Calculations on CuPdSr₆ (space group R-3, No. 148) with DFT-r2SCAN yield a plasma frequency of 2.18 eV, a rms Fermi velocity of 3.57 ×10⁵ m/s, a resistivity times mean free path of 39.9 ×10⁻¹⁶ Ω m², a lowest plasma frequency of 2.16 eV, a highest plasma frequency of 2.21 eV and a resistivity times mean free path along best axis of 38.8 ×10⁻¹⁶ Ω m². With DFT-r2SCAN, we obtain for Al₃PtPd₂ (space group P4/mmm, No. 123) a plasma frequency of 7.38 eV, a rms Fermi velocity of 9.99 ×10⁵ m/s, a resistivity times mean free path of 9.29 ×10⁻¹⁶ Ω m², a lowest plasma frequency of 6.68 eV, a highest plasma frequency of 7.71 eV and a resistivity times mean free path along best axis of 8.53 ×10⁻¹⁶ Ω m². With DFT-r2SCAN, we obtain for In₃Pt₂Sc₂Y (space group Amm2, No. 38) a plasma frequency of 4.00 eV, a rms Fermi velocity of 4.97 ×10⁵ m/s, a resistivity times mean free path of 16.4 ×10⁻¹⁶ Ω m², a lowest plasma frequency of 2.99 eV, a highest plasma frequency of 5.46 eV and a resistivity times mean free path along best axis of 9.45 ×10⁻¹⁶ Ω m². Calculations on Mo3Fe (space group Cmmm) with DFT-r2SCAN yield a plasma frequency of 6.16 eV, a rms Fermi velocity of 6.25 ×10⁵ m/s, a resistivity times mean free path of 8.76 ×10⁻¹⁶ Ω m², a lowest plasma frequency of 3.35 eV, a highest plasma frequency of 7.30 eV and a resistivity times mean free path along best axis of 6.60 ×10⁻¹⁶ Ω m².